{"compound": "MgNiPd4Ga2", "space_group": "P4/mmm", "method": "r²SCAN", "L* (CIELAB colour)": 82, "CIELAB a*": 2, "b*": 5, "C*ab": 5}
{"compound": "Ba1 Ir1 Si2", "space_group": "R-3m, No. 166", "method": "r²SCAN", "L* (CIELAB colour)": 70, "CIELAB a*": -1, "b*": 16, "C*ab": 16}
{"compound": "Cu1 Mn1 S2", "space_group": "I-42d, No. 122", "method": "r²SCAN", "L* (CIELAB colour)": 46, "CIELAB a*": -10, "b*": -18, "C*ab": 21}
{"compound": "Au4 Li15", "space_group": "I-43d, No. 220", "method": "r²SCAN", "L* (CIELAB colour)": 93, "CIELAB a*": -1, "b*": -4, "C*ab": 4}